Computed values

| compound | space group | theory | result |
|---|---|---|---|
| AgNi2V | P4/mmm, tetragonal | r²SCAN | cell volume V (4 atoms) 51.01 Å³ |
| Ba4Hf3O11Ti | P4mm, tetragonal | PBEsol | unit-cell volume 279.5 Å³; number of atoms in the cell 19 |
| Cl4InSeTa | C2, monoclinic | LDA | unit-cell volume 343.1 Å³; number of atoms in the cell 14 |
| ordered Mg2.5Cd0.5Ir2Ag | I4/mmm, tetragonal | r²SCAN | cell volume V 384.0 Å³; number of atoms in the cell 24; volume per atom 16.00 Å³ |
| ordered Mg0.6Zn0.3Hg0.1S0.2Te0.8 | Cm, monoclinic | r²SCAN | unit cell volume (40 atoms) 1208 Å³ |
| ordered Ga0.75Al0.25P | Pmm2, orthorhombic | BEEF-vdW | unit-cell volume (8 atoms) 167.7 Å³ |
| NNaZn | P4_2/mmc, tetragonal | r²SCAN | cell volume 89.58 Å³; number of formula units Z 2 |
| Ba4OTe3 | Pm-3m, cubic | r²SCAN | unit cell volume (Z = 1) 319.1 Å³; volume per atom 39.88 Å³ |
| Cd2SnSiAs4 | I-4 | r2SCAN+rVV10 | unit-cell volume (16 atoms) 412.2 Å³ |
| At6Fr2GdLi | Fm-3m, cubic | r2SCAN+rVV10 | cell volume (Z = 4) 1843 Å³ |
| AsGaO2S | P4mm, tetragonal | r²SCAN | volume of the conventional unit cell 71.31 Å³; number of atoms in the cell 5 |
| CdCN2 | R-3m | TM | volume of the conventional unit cell (hexagonal axes, 12 atoms) 158.8 Å³; volume per atom 13.23 Å³ |
| zinc-blende BeS | F-43m | SCAN | volume of the conventional unit cell (8 atoms) 114.8 Å³ |
| Ca4SSe3 | P4/mmm, tetragonal | LDA | volume of the conventional unit cell 189.9 Å³; number of formula units Z 1 |
| AgCu2Ni | P2/m, monoclinic | PBEsol | conventional cell volume 99.67 Å³; number of atoms in the cell 8; volume per atom 12.46 Å³ |
| lutetium tantalate | I4_1/amd, tetragonal | MACE-MPA-0 (machine-learned potential) | unit-cell volume (Z = 4) 344.6 Å³; volume per atom 14.36 Å³ |
| NaOH | P4/nmm | r2SCAN+D4 | cell volume V 60.36 Å³; number of formula units Z 2 |
| C3MnSc3 | Cmcm, orthorhombic | PBEsol | unit-cell volume (28 atoms) 355.8 Å³ |
| Ag3Ti | P6_3/mmc, hexagonal | PET-OMat-S (machine-learned potential) | cell volume V (8 atoms) 140.9 Å³; volume per atom 17.62 Å³ |
| In4Pt | Pm-3m, cubic | SOGGA | unit cell volume 134.3 Å³; number of atoms in the cell 5 |
| Si3Ti2Zr3 | P6_3/mcm, hexagonal | r²SCAN | unit cell volume 280.0 Å³; number of formula units Z 2 |
| CSi4Sn3 | Pmm2, orthorhombic | GFN1-xTB (tight binding) | volume of the unit cell 171.2 Å³; number of formula units Z 1; volume per atom 21.40 Å³ |
| NaCl-type calcium sulphide | - | PET-OMat-S (machine-learned potential) | conventional cell volume (8 atoms) 186.8 Å³ |
| Li2CaGe | Fm-3m | vdW-DF-C09 | volume of the conventional unit cell 283.2 Å³; number of atoms in the cell 16 |
| CdPb3SeTe3 | Cm, monoclinic | PBEsol | unit cell volume 487.8 Å³; number of formula units Z 2 |
| 1T-titanium diselenide | - | LDA | volume of the conventional unit cell (3 atoms) 61.03 Å³ |
| CuRbS4U | P-1, triclinic | r²SCAN | cell volume (Z = 4) 681.8 Å³ |
| Nb3Ni2Ta | Fmm2, orthorhombic | SevenNet-l3i5 (machine-learned potential) | unit cell volume 380.4 Å³; number of formula units Z 4; volume per atom 15.85 Å³ |
| ordered LaZn0.25Cd0.5Hg0.25Si | C2, monoclinic | r²SCAN | cell volume (24 atoms) 586.8 Å³; volume per atom 24.45 Å³ |
| AgZn3InS5 | P1 | r²SCAN | unit cell volume (Z = 2) 429.0 Å³ |
| CoNiSi4 | R-3m, rhombohedral | PBE | volume of the conventional unit cell (hexagonal axes, 18 atoms) 234.2 Å³ |
| Cl6Cs2InLi | Fm-3m, cubic | optPBE-vdW | cell volume (Z = 4) 1127 Å³; volume per atom 28.18 Å³ |